DFT results

Compound & Space group & Theory & Colour parameter L* & Redness (a*) & CIELAB b* & Chroma in the CIE L*a*b* colour space \\
\hline
Al3AuCa3Si2 & P-62m & r²SCAN & 81 & -4 & 4 & 6 \\
As5Cu6Mg2 & I4/mmm & r²SCAN & 73 & 3 & 3 & 4 \\
IrNiTa & C2/m & r²SCAN & 77 & 1 & -1 & 1 \\
Co4IrTi & F-43m & r²SCAN & 80 & 4 & 1 & 4 \\
Ag5Ca4Mg & P4/mmm & r²SCAN & 89 & -2 & 7 & 7 \\
GaSiV6 & Pm-3 & r²SCAN & 82 & 0.00 & 1 & 1 \\
AuOZr3 & Cmcm & r²SCAN & 80 & -2 & 4 & 4 \\
CaLaMgZn & P4mm & r²SCAN & 83 & 0.00 & 1 & 1 \\
AgAu2V & P4/mmm & r²SCAN & 84 & -2 & 4 & 4 \\
Sr2Pd5Zn4 & Fmmm & r²SCAN & 80 & -2 & 5 & 5 \\
AlCoIrTi & F-43m & r²SCAN & 73 & -1 & -7 & 7 \\
perovskite CaH3Ni & - & r²SCAN & 45 & 12 & -15 & 19 \\